{"compound": "Mg2In2Se5", "space_group": "P-3m1", "system": "Se interstitial (Se_i), at the allowed chemical potentials that minimize its formation energy", "method": "r2SCAN+rVV10 with HSE06 band edges", "defect formation enthalpy with the Fermi energy at midgap [eV]": 1.42}
{"compound": "BiSnSbO6", "space_group": "P-31c", "system": "Bi-site Dy (DyBi), at the allowed chemical potentials that minimize its formation energy", "method": "r2SCAN with HSE06 band edges", "defect formation enthalpy with the Fermi energy at midgap [eV]": 0.17}
{"compound": "Mg2AsN3", "space_group": "Cmc21", "system": "As interstitial (As_i), atomic chemical potentials pinned by the products of host decomposition", "method": "r2SCAN with HSE06 band edges", "remark": "further charges may be stable", "defect formation enthalpy with the Fermi energy at midgap [eV]": 6.48}
{"compound": "normal spinel Mg2TiO4", "system": "Mg-site Li (LiMg), at the allowed chemical potentials that minimize its formation energy", "method": "r2SCAN with HSE06 band edges", "remark": "further charges may be stable", "defect formation enthalpy with the Fermi energy at midgap [eV]": 0.34}
{"compound": "AgCuCdGeSe4", "space_group": "I-4", "system": "vacant Se site (VSe), at the allowed chemical potentials that minimize its formation energy", "method": "r2SCAN+rVV10 with HSE06 band edges", "remark": "further charges may be stable", "defect formation enthalpy with the Fermi energy at midgap [eV]": 1.43}
{"compound": "InN", "space_group": "F-43m", "system": "In vacancy, in equilibrium with the phases into which the crystal would decompose", "method": "r2SCAN with HSE06 band edges", "remark": "further charges may be stable", "defect formation enthalpy with the Fermi energy at midgap [eV]": 3.96}
{"compound": "Mg3HgTe4", "space_group": "P-43m", "system": "interstitial H atom (H_i), at the allowed chemical potentials that minimize its formation energy", "method": "r2SCAN+rVV10 with HSE06 band edges", "defect formation enthalpy with the Fermi energy at midgap [eV]": 1.55}
{"compound": "Pb5ZrTi4O15", "space_group": "Cmm2", "system": "O-site F (FO), 2b lattice site, (x, y, z) = (0, 0.5, 0.89), growth limit where this defect forms most easily", "method": "r2SCAN with HSE06 band edges", "remark": "further charges may be stable", "defect formation enthalpy with the Fermi energy at midgap [eV]": -0.05}
{"compound": "CaCuSb", "space_group": "P63/mmc", "system": "vacant Cu site (VCu), at the allowed chemical potentials that minimize its formation energy", "method": "r2SCAN with HSE06 band edges", "remark": "Its formation energy is below zero at every Fermi level, so either the crystal takes up this defect in bulk, or a competing phase that would limit it isn't listed", "defect formation enthalpy with the Fermi energy at midgap [eV]": -0.47}
{"compound": "BaSb2B2O7", "space_group": "R32", "system": "vacant O site (VO), 3b lattice site, (x, y, z) = (0, 0, 0.5), growth limit where this defect forms most easily", "method": "r2SCAN with HSE06 band edges", "remark": "further charges may be stable", "defect formation enthalpy with the Fermi energy at midgap [eV]": 0.23}
{"compound": "ZnWN2", "space_group": "P63/mmc", "system": "Al on Zn's site, in equilibrium with the phases into which the crystal would decompose", "method": "r2SCAN with HSE06 band edges", "remark": "further charges may be stable", "defect formation enthalpy with the Fermi energy at midgap [eV]": 0.89}
{"compound": "stannite Cu2CdGeSe4", "space_group": "I-42m", "system": "Cd-site Tm (TmCd), at the allowed chemical potentials that minimize its formation energy", "method": "r2SCAN with HSE06 band edges", "defect formation enthalpy with the Fermi energy at midgap [eV]": 1.20}
{"compound": "rhombohedral Ca3SiO5", "space_group": "R3m", "system": "vacant O site (VO), Wyckoff position 3a at (0, 0, 0.94), chemical potentials most favourable to the defect", "method": "r2SCAN with HSE06 band edges", "remark": "further charges may be stable; The perfect crystal gains by a distortion that a defect or a carrier set off in another calculation, so it is probably unstable at 0 K, and these numbers are for the undistorted form", "defect formation enthalpy with the Fermi energy at midgap [eV]": -0.73}
{"compound": "Mg2P2Se6", "space_group": "R-3", "system": "Se-site Cl (ClSe), at the allowed chemical potentials that minimize its formation energy", "method": "r2SCAN+rVV10 with HSE06 band edges", "defect formation enthalpy with the Fermi energy at midgap [eV]": 1.24}
{"compound": "pyrite-type MgSe2", "system": "Se-site N (NSe), at the allowed chemical potentials that minimize its formation energy", "method": "r2SCAN with HSE06 band edges", "remark": "further charges may be stable", "defect formation enthalpy with the Fermi energy at midgap [eV]": 3.34}
{"compound": "tetragonal SrHfO3", "system": "O-site Cl (ClO), Wyckoff position 4a at (0, 0, 0.25), chemical potentials most favourable to the defect", "method": "r2SCAN with HSE06 band edges", "remark": "The perfect crystal gains by a distortion that a defect or a carrier set off in another calculation, so it is probably unstable at 0 K, and these numbers are for the undistorted form", "defect formation enthalpy with the Fermi energy at midgap [eV]": 0.66}